Simulation summary

GaCoCr2 (Fm-3m) | DFT (PBE) | conventional cell volume (Z = 4): 206.4 Å³
SnGa5In5 (P-6m2) | DFT (r2SCAN) | unit-cell volume: 255.9 Å³ | number of atoms in the cell: 11
Nb2TaVC4 (R-3m) | DFT (PBEsol) | unit-cell volume (hexagonal axes, 24 atoms): 250.8 Å³
Sn3GeO8 (C222) | SG4 | unit cell volume: 310.1 Å³ | number of atoms in the cell: 24
In5GaP6 (P3m1) | DFT (r2SCAN) | volume of the conventional unit cell (Z = 1): 297.8 Å³
Ag3Co (R-3m) | DFT (PBE) | unit cell volume (hexagonal axes): 194.5 Å³ | number of atoms in the cell: 12
Tl3PS6 (P1) | DFT (r2SCAN) | unit cell volume: 300.5 Å³ | number of formula units Z: 1 | volume per atom: 30.05 Å³
CdMgZn2Ca2Ba (R3m) | DFT (PBEsol) | volume of the unit cell (hexagonal axes, 21 atoms): 617.6 Å³ | volume per atom: 29.41 Å³
AlGa2BN4 (R3m) | DFT (r2SCAN) | unit-cell volume (hexagonal axes, 24 atoms): 235.0 Å³
H2HgNBr (Pmma) | r2SCAN+D3(BJ) | volume of the conventional unit cell (Z = 2): 164.7 Å³
YSiTe3 (R-3) | r2SCAN+rVV10 | unit-cell volume (hexagonal axes): 993.9 Å³ | number of formula units Z: 6
TiHfGe2O8 (I-4) | MACE-MPA-0 (machine-learned potential) | cell volume V: 243.5 Å³ | number of formula units Z: 2
BiAl2Ga2Sb3 (C2) | r2SCAN+rVV10 | unit cell volume (16 atoms): 472.0 Å³ | volume per atom: 29.50 Å³
Ni3IrY2 (R-3m) | r2SCAN+rVV10 | cell volume (hexagonal axes): 280.5 Å³ | number of atoms in the cell: 18 | volume per atom: 15.58 Å³
NiSc2As (P2_1/m) | r2SCAN+rVV10 | volume of the conventional unit cell: 140.6 Å³ | number of formula units Z: 2 | volume per atom: 17.58 Å³
Ag2Li (Fd-3m) | HSE03 | volume of the unit cell: 476.8 Å³ | number of atoms in the cell: 24 | volume per atom: 19.87 Å³
GaIrCoTi (F-43m) | DFT (r2SCAN) | unit cell volume: 216.3 Å³ | number of formula units Z: 4 | volume per atom: 13.52 Å³
HgGa4P4Se (R3m) | HSE06+D3 | cell volume V (hexagonal axes): 631.5 Å³ | number of formula units Z: 3
ZrHgNSb (P3m1) | DFT (PBE) | volume of the conventional unit cell: 107.7 Å³ | number of formula units Z: 1
Ga3Pt5Co2Li2 (P4/nmm) | DFT (r2SCAN) | cell volume V (Z = 2): 320.2 Å³
Eu3Ni13B2 (P6/mmm) | DFT (r2SCAN) | conventional cell volume (18 atoms): 232.6 Å³
Al4IrRh3 (P4/mmm) | LAK | unit cell volume: 108.6 Å³ | number of formula units Z: 1
Nd3Mn2Sn7 (Cmmm) | DFT (PBE) | unit cell volume (24 atoms): 612.7 Å³
Hg8S3Se5 (R3m) | DFT (PBEsol) | unit cell volume (hexagonal axes, 48 atoms): 1320 Å³